Compound & Symmetry & Method & Result \\
\hline
Ag3 Ta2 & I4/mmm, no. 139 & OFR2 & volume of the unit cell 169.2 Å³; number of formula units Z 2; volume per atom 16.92 Å³ \\
O1 Zn1 & P3m1, no. 156 & r2SCAN meta-GGA & unit-cell volume 142.6 Å³; number of atoms in the cell 12 \\
fluorite-type LuH2 & Fm-3m, no. 225 & DFT-LDA & volume of the conventional unit cell 119.2 Å³; number of formula units Z 4; volume per atom 9.933 Å³ \\
Li1 Mg1 Pt1 Sb1 & F-43m, no. 216 & r2SCAN meta-GGA & conventional cell volume (Z = 4) 272.1 Å³ \\
ordered Na0.75Li0.25F & Pm-3m, no. 221 & DFT (PBEsol) & cell volume V 92.05 Å³; number of atoms in the cell 8 \\
Ca2 O4 V1 & I4/mmm, no. 139 & r2SCAN+U & unit cell volume 168.8 Å³; number of formula units Z 2 \\
Ca2 N1 & R-3m, no. 166 & r2SCAN meta-GGA & cell volume (hexagonal axes, Z = 3) 216.8 Å³; volume per atom 24.09 Å³ \\
Cu1 Ga1 Sn1 & F-43m, no. 216 & MS-B86bl & unit cell volume (12 atoms) 227.6 Å³ \\
Ce3 In4 La1 Pt16 & P-43m, no. 215 & r2SCAN+rVV10 & unit cell volume (24 atoms) 440.5 Å³; volume per atom 18.36 Å³ \\
CaWO4 & I41/a & MACE-MPA-0 (machine-learned potential) & conventional cell volume 328.9 Å³; number of atoms in the cell 24; volume per atom 13.70 Å³ \\
Mo1 P2 & Cmc21, no. 36 & r2SCAN+rVV10 & cell volume V (Z = 4) 175.9 Å³ \\
RbCoCl3 & Pm-3m & r2SCAN meta-GGA & unit cell volume (Z = 1) 118.4 Å³; volume per atom 23.68 Å³ \\
Gd1 Pb1 Rh4 & F-43m, no. 216 & r2SCAN meta-GGA & cell volume 420.0 Å³; number of atoms in the cell 24 \\
Ag1 Au1 In2 Pd1 & P3m1, no. 156 & DFT (PBEsol) & unit cell volume (5 atoms) 97.59 Å³ \\
LiAgScInO4 & P21/m & r2SCAN meta-GGA & volume of the conventional unit cell (16 atoms) 197.8 Å³ \\
La1 Na1 Se6 Ti2 & P4/mmm, no. 123 & MACE-MPA-0 (machine-learned potential) & unit-cell volume 250.5 Å³; number of formula units Z 1 \\